Q: What does r2SCAN+rVV10 give for TlAlBr4 (space group #13)?
A: The electron effective mass at 7° from the c axis is 5.3 m0 and the electron effective mass perpendicular to that direction is 0.79 m0.

Q: What does r2SCAN give for Sr4Zn2In (space group #166)?
A: The C11 is 39.6 GPa, the C12 is 18.5 GPa, the C13 is 8.8 GPa, the C33 is 39.6 GPa, the C44 is 14.6 GPa and the C14 is -0.9 GPa.

Task: estimate the PET-OMat-S (machine-learned potential) result for Co3N (space group P6322).
Answer: lowest zone-center optical phonon frequency (negative if imaginary) 136.3 cm^-1

Q: What does r2SCAN+rVV10 give for bismuth selenide monolayer on an aluminum(100) electrode?
A: The unrelaxed work of separation W_sep is 0.491 J/m^2, the interlayer distance is 2.73 Å, the work function Φ of the contact is 4.368 eV and the vacuum level with the sheet relative to that without it is 0.292 eV.

Task: estimate the HSEsol result for a two-dimensional structure of VSnPtSe6 (space group #8) (2 layers) (remark: doubtful: the run may have ended in a false, metastable or unconverged electronic or spin state).
Answer: net magnetization 0.11 μB/atom

Task: estimate the Stillinger-Weber (force field) result for Cd4SSeTe2 (space group #160) (-0.5% biaxial strain in the (0001) plane).
Answer: lowest zone-center optical phonon frequency (negative if imaginary) 41.72 cm^-1

Q: What does r2SCAN+rVV10 give for VF5 (space group Pnma)?
A: The phonon free energy Fph(50 K) is 63 meV per atom, the phonon free energy Fph(100 K) is 59 meV per atom, the phonon free energy Fph(200 K) is 46 meV per atom, the phonon free energy Fph(298 K) is 25 meV per atom, the phonon free energy Fph(600 K) is -77 meV per atom and the phonon free energy Fph(1000 K) is -268 meV per atom.

Task: estimate the r2SCAN result for Fe3Rh2Pd (space group P4/mmm).
Answer: E_f -0.16 eV atom⁻¹

Task: estimate the r2SCAN result for NbP4O12 (space group #15).
Answer: electron density-of-states effective mass 13 m0, effective density of states in the conduction band at room temperature 1.2e+21 cm^-3, splitting between the lowest CB and the next like-spin CB 0.08 eV, hole density-of-states effective mass 26 m0, effective density of states at the valence band edge at room temperature 3.3e+21 cm^-3 and splitting between the top valence band and the next same-spin band 2.58 eV

Task: estimate the r2SCAN, at 300 K with vibrations result for Sc2InS4 (space group #227).
Answer: V(300 K) from r2SCAN with phonon contributions 22.97 Å³ per atom

Task: estimate the r2SCAN result for MgFe2Al10 (space group Cmcm).
Answer: largest on-site spin moment (sphere-integrated) 1.16 μB and energy of the most stable non-altermagnetic spin configuration with respect to the most stable altermagnetic one -8.9 meV per magnetic atom

Q: What does r2SCAN give for ordered VW1.5Mo0.5 (space group #12)?
A: The Fermi-level density of states is 0.48 per eV per atom.

Q: What does r2SCAN give for LaRhPtP2 (space group P4/nmm)?
A: The Fermi-level density of states is 0.38 per eV per atom.

Task: estimate the r2SCAN result for MoFe3 (space group #123).
Answer: net magnetization 1.73 μB/atom

Task: estimate the r2SCAN result for Cu2HgBr3I (space group #1).
Answer: length of lattice vector a 5.970 Å, b 5.971 Å and c lattice constant 7.011 Å

Task: estimate the r2SCAN result for Tl2HgPdF6 (space group Fm-3m).
Answer: conduction-band effective mass 0.68 m0

Task: estimate the r2SCAN result for ScZrAg6 (space group #12).
Answer: maximum ρλ over the transport axes 28.1 ×10⁻¹⁶ Ω m²

Q: What does PBEsol give for In2Ti9N8 (space group #164)?
A: The G-modulus is 121 GPa and the E is 307 GPa.

Q: What does r2SCAN give for a (112) slab of scheelite-type lanthanum arsenate (terminated by O over O, O and O)?
A: The filled surface-state level above Ev is 0.43 eV and the isotropic surface stress f (tensile positive) is 2.1 N/m.

Q: What does r2SCAN + SOC give for MnSbSe2I (space group #12)?
A: The anisotropy constant K is 0.15 MJ/m³ and the MAE is 0.13 meV per magnetic atom.

Task: estimate the PET-OMat-S (machine-learned potential) result for Ir5Pd (space group #123) (on the lattice of Pt5Pd).
Answer: bulk elastic modulus 210 GPa

Q: What does r2SCAN give for Ba2Pt4Ga3Ge (space group #115)?
A: The real part of the dielectric function at 633 nm is -11 and the ε″(633 nm) is 16.

Task: estimate the PBEsol result for TiGe (space group #62).
Answer: volume per atom 15.6 Å³ per atom

Task: estimate the r2SCAN result for Mg8IrPd2 (space group #71).
Answer: C44 45.9 GPa, C55 46.6 GPa and C66 42.8 GPa